First-principles data

According to r2SCAN+rVV10, HgGaAlTe4 (I-4) has a conventional cell volume of 448.7 Å³, a number of formula units Z of 2 and a volume per atom of 32.05 Å³.
At the DFT (PBEsol) level, ZnIn2GeN4 (Pm) shows a conventional cell volume (8 atoms) of 107.9 Å³ and a volume per atom of 13.48 Å³.
At the r2SCAN+rVV10 level, CuPS (Pnma) shows a conventional cell volume of 205.2 Å³, a number of atoms in the cell of 12 and a volume per atom of 17.10 Å³.
According to DFT (PBEsol), Na2ZnSnTe4 (I-4) (remark: doubtful: it relaxed to a cell whose proportions differ from the given one's by over 8%) has a conventional cell volume (16 atoms) of 554.6 Å³ and a volume per atom of 34.66 Å³.
According to PET-MAD-S 1.6 (machine-learned potential), TiV5 (P-3m1) has a conventional cell volume (6 atoms) of 83.94 Å³.
According to r2SCAN+rVV10, Ag3PdBr6Cl2 (C2/m) has a conventional cell volume of 610.3 Å³ and a number of atoms in the cell of 24.
According to DFT (PBEsol), K4PBr (R-3m) has a conventional cell volume (hexagonal axes) of 711.7 Å³, a number of formula units Z of 3 and a volume per atom of 39.54 Å³.
According to DFT (r2SCAN), TiAu2 (I4/mmm) has a conventional cell volume (Z = 2) of 101.2 Å³.